Compound	Symmetry	Method	ΔEf [eV/atom]
Rb2Ac2PaSe6	C2/m	r2SCAN+rVV10	-1.9
MgNY3	Pmmm	PET-OMat-S (machine-learned potential)	-0.7
Al2CuPt	Fm-3m	r2SCAN+rVV10	-0.7
Co5Cu4	I4/mmm	DFT-r2SCAN	0.1
P3PaSr2	C2/m	r2SCAN+rVV10	-1.4
Li2PbGeS4	I-42m	DFT-r2SCAN	-1.0
Cl5NpTl	C2/c	r2SCAN+rVV10	-1.9
SrFe2(P2O7)2	P-1	DFT-HSE06	-2.4